spinel magnesium orthogermanate
functional: WC
mean electron effective mass: 0.31 m_e